Crystal & Symmetry & Theory & Remark & Result \\
\hline
Ge5Si5C4 & #160 & MACE-MPA-0 (machine-learned potential) & - & cell volume (hexagonal axes) 647.6 Å³; number of formula units Z 3 \\
Ni3Nb2S8 (nickel niobium sulfide) & #164 & r2SCAN+rVV10 & not the ground state & cell volume 259.3 Å³; number of atoms in the cell 13 \\
BiNbO4 (bismuth niobium oxide) & #13 & r2SCAN & - & cell volume (12 atoms) 158.5 Å³ \\
ordered Cd0.5Zn0.5O & #36 & PBEsol & - & cell volume (16 atoms) 205.1 Å³ \\
Ti-Pt-Pd compound Ti6PtPd & #123 & PBE & - & cell volume 129.4 Å³; number of formula units Z 1 \\
LiYCl4 (lithium yttrium chloride) & #12 & rVV10 & - & cell volume 298.2 Å³; number of atoms in the cell 12 \\
HgZnBe2S4 & I-42m & r2SCAN & - & cell volume 290.9 Å³; number of formula units Z 2 \\
Fe-Co-Pt compound FeCoPt5 & #160 & r2SCAN & - & cell volume (hexagonal axes, 21 atoms) 304.1 Å³ \\
Cu2HgTiS4 (copper mercury titanium sulfide) & #121 & HSE06 & - & cell volume (16 atoms) 326.5 Å³ \\
ordered GaP0.6As0.4 & #160 & PBEsol & - & cell volume (hexagonal axes, 30 atoms) 632.9 Å³ \\
Sc-Hf-Ni compound ScHfNi & #62 & r2SCAN & - & cell volume (Z = 4) 221.6 Å³ \\
K2S (potassium sulfide) & #225 & PBEsol & - & cell volume 390.8 Å³; number of formula units Z 4; volume per atom 32.56 Å³ \\